First-principles data

[r2SCAN+SOC] AlZnNa₂F₇ weberite, electrons in the conduction band: Seebeck coefficient α for a doping density of 1e+18/cm³ at 900 K = -561 μV K⁻¹, Seebeck coefficient α for a doping density of 1e+19/cm³ at 900 K = -364 μV K⁻¹, Seebeck coefficient α for a doping density of 1e+20/cm³ at 900 K = -177 μV K⁻¹
[HSE06+SOC] SnY₂Te₄ in C2/m, monoclinic, electrons in the conduction band: Seebeck coefficient α for a doping density of 1e+18/cm³ at 900 K = -433 μV K⁻¹, Seebeck coefficient α for a doping density of 1e+19/cm³ at 900 K = -442 μV K⁻¹, Seebeck coefficient α for a doping density of 1e+20/cm³ at 900 K = -252 μV K⁻¹, Seebeck coefficient α for a doping density of 1e+21/cm³ at 900 K = -85 μV K⁻¹
[r2SCAN+SOC] C2H4N8O2Rb2 in P21/c, electrons (remark: The electrons are so heavy that they may hop rather than move in bands, which the calculation assumes): Seebeck coefficient α for a doping density of 1e+18/cm³ at 900 K = -764 μV K⁻¹, Seebeck coefficient α for a doping density of 1e+19/cm³ at 900 K = -566 μV K⁻¹, Seebeck coefficient α for a doping density of 1e+20/cm³ at 900 K = -366 μV K⁻¹, Seebeck coefficient α for a doping density of 1e+21/cm³ at 900 K = -162 μV K⁻¹
[HSE06+SOC] Sc₂Pt₂O₇ in Fd3̄m, cubic, electrons in the conduction band: Seebeck coefficient α for a doping density of 1e+18/cm³ at 900 K = -694 μV K⁻¹, Seebeck coefficient α for a doping density of 1e+19/cm³ at 900 K = -495 μV K⁻¹, Seebeck coefficient α for a doping density of 1e+20/cm³ at 900 K = -300 μV K⁻¹, Seebeck coefficient α for a doping density of 1e+21/cm³ at 900 K = -122 μV K⁻¹